Computed values

crystal, symmetry, method, remark, result
GdAlSiO, "R-3m, #166", r2SCAN, -, density 5.27 g/cm3; energy relative to the most stable decomposition products 126 meV per atom; cohesive energy of the solid 5.49 eV per atom
ScOsGe, "P-62m, #189", r2SCAN, -, electronic density of states at the Fermi level N(EF) 0.25 per eV per atom
PdTi3Se6, R-3, r2SCAN, -, bare intraband plasma frequency ħω_p 1.93 eV; lowest plasmon energy ħω_pl 19.79 eV; solar energy absorption of an opaque layer 56 %; daylight transmission at 10 nm thickness 40 %; hyperbolic bandwidth 0.00 eV; interband ε2 averaged over 800–2500 nm 21
Ca2SiGeO6, Fm-3m, PBEsol, -, mean atomic volume 10 Å3/atom
La2Au2Ge3, "Cmcm, #63", r2SCAN, -, Ge 4s orbital occupancy per atom 1.4; occupied Ge 4s band center relative to the Fermi level -8.94 eV; Ge 4p orbital occupancy per atom 2.9; occupied Ge 4p band center relative to the Fermi level -3.26 eV
TaW3Ir2, Cmmm, PBEsol, doubtful: it relaxed to a cell whose proportions differ from the given one's by over 8%, mean atomic volume 15 Å3/atom
CrAlF6, "R-3, #148", r2SCAN, doubtful, hole conductivity effective mass (directional harmonic mean) 5.415 m_e
Pd2In, R3m, HSE06, -, elastic tensor component C33 237.2 GPa; elastic tensor component C44 54.56 GPa; isotropic Poisson ratio (VRH) 0.395; longitudinal wave velocity of the polycrystalline aggregate 3.740 km s⁻¹; polycrystalline transverse sound velocity 1.559 km s⁻¹; elastic-constant Debye temperature TD 202.9 K